First-principles data

Au5Sn4 (I4/m, #87) by MACE-MPA-0 (machine-learned potential) => formation energy per atom -0.07 eV atom⁻¹
tetragonal scheelite BiVO4 by r²SCAN+rVV10 => formation energy per atom -2.17 eV atom⁻¹
KRb2Ag3BiSb (R3m, #160) by r²SCAN => formation energy per atom -0.36 eV atom⁻¹
Cu3Si (P4/mmm) by GGA-PBEsol => formation energy per atom -0.10 eV atom⁻¹; vs observed: Cu3Si (phase not stated): formation enthalpy -13.6 kJ/mol
Sr2YScSe4 (P2/m, #10) by r²SCAN+rVV10 => formation energy per atom -2.11 eV atom⁻¹
Mg2GaSbN4 (Pmc2_1, #26) by vdW-DF2 (remark: doubtful: it includes the strain energy of another functional's geometry) => formation energy per atom -0.46 eV atom⁻¹
Cs3Ga2F9 (P63/mmc) by r²SCAN => formation energy per atom -3.05 eV atom⁻¹
Ti3Ir (Fm-3m, #225) by GGA-PBEsol (remark: not the ground state) => formation energy per atom -0.54 eV atom⁻¹